First-principles data

Task: estimate the r2SCAN+rVV10 result for a neutral Cd monovacancy in Mg$_2$HgCdSe$_4$ (space group I$\bar{4}$2m) (Cd-rich).
Answer: formation energy 3.56 eV

Q: What does r²SCAN give for a neutral Se monovacancy in TlBiSe$_2$ (space group R$\bar{3}$m) (Se-rich)?
A: The formation energy is 2.05 eV.

Q: What does LDA give for neutral interstitial B in PuOsB$_4$ (space group Cmmm) (24-atom host supercell, chemical potentials taken from the elemental phases) (remark: not the ground state; doubtful: it includes the strain energy of another functional's geometry)?
A: The formation energy is 3.40 eV.

Task: estimate the LDA result for a neutral Hg monovacancy (next to 2 S and 2 Te) in Cd$_2$Hg$_2$STe$_3$ (space group P1) (32-atom host supercell, chemical potentials taken from the elemental phases) (remark: doubtful: it includes the strain energy of another functional's geometry).
Answer: formation energy 2.17 eV

Q: What does PET-OMAD-S (machine-learned potential) give for a neutral Zr monovacancy in ZrMoSi$_4$C$_6$ (space group Pmm2) (48-atom host supercell, chemical potentials taken from the elemental phases)?
A: The formation energy is 3.35 eV.

Task: estimate the r²SCAN result for a neutral Sc monovacancy in Sc$_3$C$_4$ (space group P4/mnc) (16i site at (0.1, 0.71, 0.14), Sc-rich conditions).
Answer: formation energy 5.01 eV

Q: What does r²SCAN give for a neutral Ru monovacancy in TaNiRuIr (space group Pmmm) (Ru-rich)?
A: The formation energy is 1.97 eV.

Task: estimate the HSE06 result for a neutral H interstitial in Heusler NbCo2Al (space group Fm-3m) (32-atom cell, from the pure elements) (remark: doubtful: it includes the strain energy of another functional's geometry).
Answer: formation energy 0.09 eV